r2SCAN+U gives CoAsO4 in Imma a quadrupole coupling size (As) of 80.5 MHz and a highest NQR line (As) of 41.6 MHz.
r2SCAN+rVV10 predicts that PdTlPS4 in No. 140 has a quadrupole coupling size (S) of 24.2 MHz and a highest NQR line (S) of 13.5 MHz.
DFT (r2SCAN) predicts that Nb2LaNaO7 in No. 119 has a quadrupole coupling size (La) of 19.2 MHz, a highest NQR line (La) of 4.11 MHz, a field gradient Vzz (Nb) of -4.55 ×10²¹ V/m², a field gradient's asymmetry (Nb) of 0.02, a quadrupole coupling size (Nb) of 35.2 MHz and a highest NQR line (Nb) of 5.87 MHz.
DFT (r2SCAN) gives Zn2Pd8Nb in No. 12 a quadrupole coupling size (Zn) of 5.60 MHz and a highest NQR line (Zn) of 1.66 MHz.
DFT (r2SCAN) gives HfTi3Bi3 in R-3 a quadrupole coupling size (Ti) of 22.6 MHz, a highest NQR line (Ti) of 4.53 MHz, a field gradient Vzz (Bi) of 24.5 ×10²¹ V/m², a field gradient's asymmetry (Bi) of 0.36, a quadrupole coupling size (Bi) of 250 MHz and a highest NQR line (Bi) of 41.2 MHz.
r2SCAN+rVV10 gives PuRbH2Br8 in No. 2 a quadrupole coupling size (H) of 0.111 MHz and a highest NQR line (H) of 0.083 MHz.
DFT (r2SCAN) predicts that RuMgBiO6 in No. 163 has a quadrupole coupling size (Mg) of 1.87 MHz, a highest NQR line (Mg) of 0.542 MHz, a field gradient Vzz (Ru) of 1.08 ×10²¹ V/m², a field gradient's asymmetry (Ru) of 0.36, a quadrupole coupling size (Ru) of 12.0 MHz and a highest NQR line (Ru) of 3.50 MHz.
DFT (r2SCAN) gives Mo4AlS8 in No. 216 a quadrupole coupling size (Mo) of 1.78 MHz and a highest NQR line (Mo) of 0.534 MHz.
DFT (r2SCAN) predicts that MgAgInGa in R3m has a quadrupole coupling size (Ga) of 6.52 MHz and a highest NQR line (Ga) of 3.26 MHz.
DFT (r2SCAN) predicts that GaRu2MgSc4 in No. 166 has a quadrupole coupling size (Ru) of 15.6 MHz, a highest NQR line (Ru) of 4.69 MHz, a field gradient Vzz (Ga) of 0.23 ×10²¹ V/m², a field gradient's asymmetry (Ga) of 0.00, a quadrupole coupling size (Ga) of 0.972 MHz and a highest NQR line (Ga) of 0.486 MHz.
DFT (r2SCAN) gives KH2PO3S in No. 8 a quadrupole coupling size (S) of 30.1 MHz and a highest NQR line (S) of 15.1 MHz.
DFT (r2SCAN) gives Ga4IrNi2Sr in No. 166 a quadrupole coupling size (Ni) of 5.25 MHz and a highest NQR line (Ni) of 2.63 MHz.
DFT (r2SCAN) predicts that Pd2ZrCa in No. 123 has a quadrupole coupling size (Zr) of 18.6 MHz, a highest NQR line (Zr) of 5.57 MHz, a field gradient Vzz (Pd) of -5.20 ×10²¹ V/m², a field gradient's asymmetry (Pd) of 0.00, a quadrupole coupling size (Pd) of 83.0 MHz and a highest NQR line (Pd) of 24.9 MHz.
DFT (r2SCAN) predicts that Al3Ga2Sc2 in No. 12 has a quadrupole coupling size (Ga) of 16.2 MHz and a highest NQR line (Ga) of 8.11 MHz.
r2SCAN+rVV10 gives AlBaBrCl4 in No. 12 a quadrupole coupling size (Al) of 4.36 MHz, a highest NQR line (Al) of 1.21 MHz, a field gradient Vzz (Br) of 3.84 ×10²¹ V/m², a field gradient's asymmetry (Br) of 0.08, a quadrupole coupling size (Br) of 28.7 MHz and a highest NQR line (Br) of 14.4 MHz.
r2SCAN+rVV10 gives UScKSe5 in No. 63 a quadrupole coupling size (Sc) of 8.95 MHz and a highest NQR line (Sc) of 1.90 MHz.
r2SCAN+U predicts that GaNi2YSr2O7 in No. 46 has a quadrupole coupling size (Ga) of 33.9 MHz and a highest NQR line (Ga) of 17.2 MHz.
DFT (r2SCAN) predicts that LiCuPa2S5 in Cmc21 has a quadrupole coupling size (Cu) of 14.2 MHz and a highest NQR line (Cu) of 7.54 MHz.
r2SCAN+U predicts that SrMgCrP2O8 in No. 2 has a quadrupole coupling size (Mg) of 8.42 MHz, a highest NQR line (Mg) of 2.47 MHz, a field gradient Vzz (Cr) of 2.25 ×10²¹ V/m², a field gradient's asymmetry (Cr) of 0.92, a quadrupole coupling size (Cr) of 8.15 MHz and a highest NQR line (Cr) of 4.61 MHz.
DFT (r2SCAN) gives HfAgLiCl6 in No. 163 a quadrupole coupling size (Cl) of 14.5 MHz and a highest NQR line (Cl) of 7.80 MHz.
DFT (r2SCAN) gives ZnAuHf in No. 194 a quadrupole coupling size (Zn) of 22.8 MHz and a highest NQR line (Zn) of 6.84 MHz.
DFT (r2SCAN) predicts that In2Ga in C2/m has a quadrupole coupling size (Ga) of 8.67 MHz and a highest NQR line (Ga) of 4.35 MHz.
DFT (r2SCAN) predicts that Hf3Mn2Cu in P4/mmm has a quadrupole coupling size (Cu) of 6.59 MHz and a highest NQR line (Cu) of 3.30 MHz.
r2SCAN+rVV10 gives BiAsSe3 in P21/m a quadrupole coupling size (As) of 74.6 MHz and a highest NQR line (As) of 38.5 MHz.